{"compound": "HfSi3O8", "space_group": "Cmmm, no. 65", "method": "DFT (PBEsol)", "cell volume V (Z = 2) [Å³]": 218.0}
{"compound": "K2ZnP2O6", "space_group": "P-421m, no. 113", "method": "r2SCAN meta-GGA", "cell volume V [Å³]": 327.1, "number of atoms in the cell": 22}
{"compound": "MoB2", "space_group": "Pmmn, no. 59", "method": "DFT-LDA", "cell volume V (Z = 2) [Å³]": 55.08, "volume per atom [Å³]": 9.180}
{"compound": "RbCo2As2", "space_group": "I4/mmm, no. 139", "method": "r2SCAN meta-GGA", "cell volume V [Å³]": 202.4, "number of atoms in the cell": 10}
{"compound": "Si5C3", "space_group": "P-43m, no. 215", "method": "DFT (PBE)", "cell volume V [Å³]": 101.4, "number of formula units Z": 1, "volume per atom [Å³]": 12.68}
{"compound": "LaAuS2", "space_group": "Pmma, no. 51", "method": "r2SCAN meta-GGA", "cell volume V [Å³]": 203.7, "number of atoms in the cell": 8, "volume per atom [Å³]": 25.46}
{"compound": "NbCoNiSi2", "space_group": "I-4m2", "method": "r2SCAN meta-GGA", "cell volume V (10 atoms) [Å³]": 127.4}
{"compound": "Nb6Ga3N2", "space_group": "P-31m, no. 162", "method": "r2SCAN meta-GGA", "cell volume V [Å³]": 165.8, "number of atoms in the cell": 11, "volume per atom [Å³]": 15.07}
{"compound": "Li2CuMo2O8", "space_group": "P-1, no. 2", "method": "r2SCAN meta-GGA", "cell volume V (13 atoms) [Å³]": 138.6, "volume per atom [Å³]": 10.66}
{"compound": "Cd6SSe5", "space_group": "Cm", "method": "r2SCAN meta-GGA", "cell volume V [Å³]": 679.4, "number of atoms in the cell": 24, "volume per atom [Å³]": 28.31}
{"compound": "SnGeSeTe", "space_group": "P21/m", "method": "r2SCAN+rVV10", "cell volume V (8 atoms) [Å³]": 225.3, "volume per atom [Å³]": 28.17}
{"compound": "Kr", "space_group": "Pm-3n", "method": "optPBE-vdW", "cell volume V [Å³]": 390.8, "number of atoms in the cell": 8}
{"compound": "Ti2CSi", "space_group": "Pmc21, no. 26", "method": "DFT (PBEsol)", "cell volume V (Z = 2) [Å³]": 92.84}
{"compound": "RhAsS", "space_group": "Pca21", "method": "DFT (PBEsol)", "cell volume V [Å³]": 191.0, "number of formula units Z": 4}
{"compound": "Sr2SH2", "space_group": "I4/mmm, no. 139", "method": "HSE06 hybrid DFT", "cell volume V (10 atoms) [Å³]": 189.7}
{"compound": "Sr2ZnSb2", "space_group": "Ibam, no. 72", "method": "MACE-MPA-0 (machine-learned potential)", "cell volume V [Å³]": 650.2, "number of atoms in the cell": 20}
{"compound": "TaHfV2N4", "space_group": "Pmm2, no. 25", "method": "DFT (PBEsol)", "cell volume V (8 atoms) [Å³]": 78.83}
{"compound": "K2NiF4-type Rb2ZnF4", "space_group": "I4/mmm", "method": "r2SCAN+rVV10", "cell volume V (Z = 2) [Å³]": 228.5}
{"compound": "HfIrGe", "space_group": "Pnma, no. 62", "method": "PET-OMAD-S (machine-learned potential)", "cell volume V [Å³]": 194.3, "number of formula units Z": 4}
{"compound": "PdAu", "space_group": "R-3m, no. 166", "method": "r2SCAN meta-GGA", "cell volume V (hexagonal axes) [Å³]": 97.52, "number of atoms in the cell": 6}
{"compound": "InPTe", "space_group": "C2/m, no. 12", "method": "optB88-vdW", "cell volume V [Å³]": 363.5, "number of atoms in the cell": 12, "volume per atom [Å³]": 30.29}
{"compound": "CeTi2O6", "space_group": "C2/c, no. 15", "method": "r2SCAN meta-GGA", "cell volume V (Z = 4) [Å³]": 423.4}
{"compound": "AgGaS2", "space_group": "C2/m, no. 12", "method": "WC", "cell volume V (8 atoms) [Å³]": 161.4, "volume per atom [Å³]": 20.18}
{"compound": "HfAl3Si", "space_group": "Cmcm, no. 63", "method": "r2SCAN meta-GGA", "cell volume V (20 atoms) [Å³]": 325.6}
{"compound": "Rb2CuBr2Cl2", "space_group": "Cmce, no. 64", "method": "r2SCAN+rVV10", "cell volume V [Å³]": 823.2, "number of atoms in the cell": 28}
{"compound": "Bi8Se3S9", "space_group": "P-1", "method": "HSE06+D3", "cell volume V (40 atoms) [Å³]": 971.2}
{"compound": "KCaSiS3", "space_group": "C2/m, no. 12", "method": "HSE06 hybrid DFT", "cell volume V (Z = 4) [Å³]": 628.1}
{"compound": "Fe2CoNiB4", "space_group": "Cm", "method": "DFT (PBEsol)", "remark": "doubtful: it relaxed to a cell whose proportions differ from the given one's by over 8%", "cell volume V (Z = 2) [Å³]": 123.0}
{"compound": "BaSrMgS2I2", "space_group": "I4mm, no. 107", "method": "DFT (PBEsol)", "cell volume V (Z = 2) [Å³]": 415.0, "volume per atom [Å³]": 29.64}
{"compound": "CsYIn2BrCl5", "space_group": "P1", "method": "HSE06 hybrid DFT", "cell volume V (Z = 1) [Å³]": 384.9}
{"compound": "Ca2ZnO3", "space_group": "Cmc21, no. 36", "method": "r2SCAN meta-GGA", "cell volume V (Z = 4) [Å³]": 351.8}
{"compound": "Y6Ru2Cu", "space_group": "Immm", "method": "r2SCAN meta-GGA", "cell volume V [Å³]": 900.4, "number of atoms in the cell": 36, "volume per atom [Å³]": 25.01}